DFT results

PET-OMat-S+D3(BJ) (machine-learned potential) gives monoclinic TaAs2 (C2/m) a volume of the unit cell of 212.0 Å³, a number of atoms in the cell of 12 and a volume per atom of 17.67 Å³. r²SCAN+rVV10 predicts that monoclinic Nb3WTe2S2Se4 (Pm) has a volume of the unit cell of 272.0 Å³, a number of atoms in the cell of 12 and a volume per atom of 22.66 Å³. PBEsol gives Mo3RhAl4 (Cmmm) a volume of the unit cell (Z = 2) of 232.6 Å³. PET-OMat-S (machine-learned potential) gives trigonal PbMg5Se4Te2 (P3m1) a volume of the unit cell (12 atoms) of 376.5 Å³. HSE06 gives orthorhombic Be2SbN3 (Cmc21) a volume of the unit cell (Z = 4) of 229.4 Å³ and a volume per atom of 9.560 Å³. r²SCAN+rVV10 gives tetragonal Ti2CoGa3 (P4/mmm) a volume of the unit cell of 84.44 Å³, a number of formula units Z of 1 and a volume per atom of 14.07 Å³. r²SCAN+D4 predicts that rhombohedral Sc2SiCl2 (R-3m) has a volume of the unit cell (hexagonal axes) of 333.2 Å³ and a number of atoms in the cell of 15. PBE predicts that cubic SnS (P213) has a volume of the unit cell of 221.8 Å³ and a number of atoms in the cell of 8. r²SCAN+rVV10 predicts that cubic Sr3Rh4Bi4 (I-43m) has a volume of the unit cell of 566.3 Å³ and a number of formula units Z of 2. r2SCAN gives matlockite-type BaClF (P4/nmm) a volume of the unit cell of 140.5 Å³ and a number of atoms in the cell of 6. PBE predicts that cubic Nb4C3N (Pm-3m) has a volume of the unit cell of 89.88 Å³ and a number of atoms in the cell of 8. r²SCAN+U predicts that monoclinic MnFe3F10 (C2/m) has a volume of the unit cell (Z = 4) of 731.9 Å³. PBEsol predicts that MnP-type RuP has a volume of the unit cell of 105.2 Å³, a number of formula units Z of 4 and a volume per atom of 13.15 Å³. r2SCAN gives monoclinic NaEuP2O7 (P21/c) a volume of the unit cell of 554.4 Å³ and a number of atoms in the cell of 44. PBEsol predicts that cubic LaAu4Pd (F-43m) has a volume of the unit cell (24 atoms) of 464.5 Å³ and a volume per atom of 19.36 Å³. HSE06+D3 gives Ga3SiCN3 (P3m1) a volume of the unit cell of 86.48 Å³, a number of formula units Z of 1 and a volume per atom of 10.81 Å³.